- AuScSnSeS$_2$ in Cmcm: r2SCAN principal component of the electric field gradient at the selenium site -13.0 ×10²¹ V/m², EFG asymmetry parameter η at the Se site 0.11, principal component of the electric field gradient at the sulfur site 10.2 ×10²¹ V/m², EFG asymmetry parameter η at the S site 0.21, size of the S NMR quadrupolar coupling C$_Q$ 17.2 MHz, highest zero-field quadrupole resonance frequency of the S nuclei 8.67 MHz
- Au$_7$In$_2$SnSb$_2$ (gold indium tin antimonide) in C2/m, 119Sn Mössbauer resonance: r2SCAN isomeric shift of Sn referred to CaSnO$_3$ or SnO$_2$ 2.36 mm/s, quadrupolar splitting for Sn 1.20 mm/s, principal component of the electric field gradient at the tin site -14.1 ×10²¹ V/m², EFG asymmetry parameter η at the Sn site 0.42
- Pd3CuSe6 in R3, Ni substituting for Pd (site 1 of 3), 1 in 12: PBEsol ΔE$_{sub}$ 0.04 eV
- Mg$_2$Si (110) (Fm$\bar{3}$m) covered by RbTbS$_2$ (10$\bar{1}$4) (R$\bar{3}$m), lattice match 2: r2SCAN+rVV10 with HSE06 band edges (remark: 4f levels left out) valence band offset ΔE$_v$ (positive if lower in Mg$_2$Si) -2.50 eV, conduction band offset ΔE$_c$ (positive if lower in Mg$_2$Si) 0.0897 eV
- BaLa$_2$ZnS$_5$ (barium lanthanum zinc sulfide) in I4/mcm: HSE06 total magnetic moment per atom 0.00 μB per atom
- Mg$_2$Al$_2$Se$_5$ (magnesium aluminum selenide) in P$\bar{3}$m1: r2SCAN+rVV10 single-layer strain on separation from the parent crystal 0.0 %, interlayer distance in the bulk crystal 16.03 angstrom, shortest interlayer contact 4.03 angstrom
- V-Mn-Fe-Sn compound VMnFeSn in F$\bar{4}$3m: AM05 average DOS within approximately ±0.2 eV of the Fermi level 0.279 states/eV per atom, average v$_F$ 2.161 10⁵ m/s
- K3La2BiS6 in C2/m: r2SCAN+rVV10 principal component of the electric field gradient at the lanthanum site 5.63 ×10²¹ V/m², EFG asymmetry parameter η at the La site 0.02, size of the La NMR quadrupolar coupling C$_Q$ 28.0 MHz, highest zero-field quadrupole resonance frequency of the La nuclei 6.01 MHz, principal component of the electric field gradient at the bismuth site -4.50 ×10²¹ V/m², EFG asymmetry parameter η at the Bi site 0.02
- Rb$_2$HfSe$_3$ (rubidium hafnium selenide) in Cmcm: r2SCAN + spin-orbit coupling spin splitting of the valence band 0.00 meV, valence-band spin-splitting coefficient α 0.00 eV Å, SOC-induced conduction-band spin splitting 0.00 meV, CB spin-splitting coefficient α 0.00 eV Å
- Ca$_2$AlF$_7$ (calcium aluminum fluoride) in Pnma: HSE06 calculated direct band gap 9.60 eV
- Sn(NH$_2$)$_2$F$_2$ in C2/m, mobile electrons: r2SCAN + spin-orbit coupling maximum S²σ/τ at room temperature 2.8 ×10¹⁰ W/(m K² s), maximum S²σ/τ at 600 K 7.8 ×10¹⁰ W/(m K² s), maximum S²σ/τ at 900 K 14 ×10¹⁰ W/(m K² s)
- MgScVS4 in Imma: r2SCAN principal component of the electric field gradient at the magnesium site -0.38 ×10²¹ V/m², EFG asymmetry parameter η at the Mg site 0.25, size of the Mg NMR quadrupolar coupling C$_Q$ 1.85 MHz, highest zero-field quadrupole resonance frequency of the Mg nuclei 0.549 MHz, principal component of the electric field gradient at the scandium site 0.45 ×10²¹ V/m², EFG asymmetry parameter η at the Sc site 0.45